First-principles data

compound & symmetry & case & method & result & expt. \\
\hline
tritellurium dichloride & P21/c, No. 14 & - & an independent-particle absorption spectrum (r²SCAN+D4, shifted to HSE06's gap) & ε_∞ (IPA) 9.28; zero-frequency birefringence at the independent-particle level 0.806; n(0) (IPA) 3.05; calculated absorption onset offset E_onset − E_g 0.07 eV & electronic permittivity 6 \\
AuNaSe & I4/m, No. 87 & - & DFT-r2SCAN & total magnetic moment per atom 0.00 μB per atom & - \\
perovskite CrMn2SbO6 & - & - & r²SCAN+U & calculated direct gap E_g^dir 2.58 eV & - \\
GeHf2O6 & C222, No. 21 & - & DFT-PBE & calculated band gap 4.27 eV & - \\
YAgSn & P63mc & - & AM05 & electronic density of states near the Fermi level (within about 0.4 eV) 0.206 states/eV per atom & - \\
Zn2RuTi3Zr3 & P-62m, No. 189 & - & DFT-r2SCAN & total magnetic moment per atom 0.43 μB per atom & - \\
Hg2Pu & P6/mmm, No. 191 & - & DFT-HSE06 & total magnetic moment per atom 0.00 μB per atom & - \\
TcVCl6 & C2, No. 5 & - & HSE06+D3 & atomic volume 21.8 Å^3/atom & - \\
OsV2 & P-3m1, No. 164 & - & DFT-r2SCAN & calculated density 12.12 g/cm³; cohesive energy E_c 6.25 eV per atom; N(E_F) 0.49 per eV per atom & - \\
mixed H/OH-terminated diamond (111) surface (H:OH = 2:1) & - & - & VASP (HSE06) & IE 4.53 eV; surface electron affinity -0.781 eV & - \\
LuPb2SbO6 & C2/c, No. 15 & - & DFT-r2SCAN & calculated density 9.50 g/cm³; decomposition energy ΔE_d (compound minus competing phases) 17 meV atom⁻¹; cohesive energy E_c 5.02 eV per atom & - \\
MnPbCl2I2 & P2/m, No. 10 & 2D form, 2-layer slab & MACE-MPA-0+D3(BJ) (machine-learned potential) & energy of cleavage 0.23 J/m^2 & - \\
SnNb2B2 & P-6m2, No. 187 & - & DFT-PBE & calculated density 7.90 g/cm³; decomposition energy ΔE_d (compound minus competing phases) 96 meV atom⁻¹; cohesive energy E_c 6.47 eV per atom; N(E_F) 0.46 per eV per atom & - \\
TiZrO2 & P-6, No. 174 & - & PBE+U & electronic density of states near the Fermi level (within about 0.4 eV) 0.146 states/eV per atom & - \\
Mo2NbCN2 & I4mm & - & DFT-PBEsol & electronic density of states near the Fermi level (within about 0.2 eV) 0.528 states/eV per atom; isotropically averaged Drude plasma energy 5.135 eV; Drude ħω_p (ab-plane component) 6.080 eV; c-axis Drude plasma frequency 2.269 eV; mean ρ_0 × λ over crystal directions 9.426 10⁻¹⁶ Ω m²; ab-plane ρ × λ 6.793 10⁻¹⁶ Ω m² & - \\
Heusler AlCu2Zr & - & - & DFT-r2SCAN & calculated band gap 0.00 eV & - \\